Task: estimate the r2SCAN meta-GGA result for B2 MnNi (#221) (at 300 kelvin).
Answer: percentage ratio of third-order to harmonic forces under classical thermal sampling 13, percent of heat-carrying phonon scattering due to four-phonon processes 13 and percentage contribution of tunneling to thermal conductivity 0.00

Q: What does r2SCAN meta-GGA give for GaRhS3 (#62) (at 300 kelvin)?
A: The percentage ratio of third-order to harmonic forces under classical thermal sampling is 15, the percent of heat-carrying phonon scattering due to four-phonon processes is 5 and the percentage contribution of tunneling to thermal conductivity is 0.00.

Task: estimate the r²SCAN+rVV10 result for MgGa2TeSe3 (#1) (at 300 kelvin).
Answer: percentage ratio of third-order to harmonic forces under classical thermal sampling 19, percent of heat-carrying phonon scattering due to four-phonon processes 7 and percentage contribution of tunneling to thermal conductivity 1

Task: estimate the r2SCAN meta-GGA result for Li2Mg2Si4O11 (#2) (at 300 kelvin).
Answer: percentage ratio of third-order to harmonic forces under classical thermal sampling 13, percent of heat-carrying phonon scattering due to four-phonon processes 18 and percentage contribution of tunneling to thermal conductivity 41

Task: estimate the r2SCAN meta-GGA result for herbertsmithite (Cu3Zn(OH)6Cl2) (at 300 kelvin).
Answer: percentage ratio of third-order to harmonic forces under classical thermal sampling 20 and percent of heat-carrying phonon scattering due to four-phonon processes 14

Task: estimate the r2SCAN meta-GGA result for MgGa2SnN4 (#121) (at 300 kelvin).
Answer: percentage ratio of third-order to harmonic forces under classical thermal sampling 14, percent of heat-carrying phonon scattering due to four-phonon processes 2 and percentage contribution of tunneling to thermal conductivity 0.00

Task: estimate the r²SCAN+rVV10 result for K2LiTiAs2 (#72) (at 600 kelvin).
Answer: percentage ratio of third-order to harmonic forces under classical thermal sampling 28, percent of heat-carrying phonon scattering due to four-phonon processes 18 and percentage contribution of tunneling to thermal conductivity 10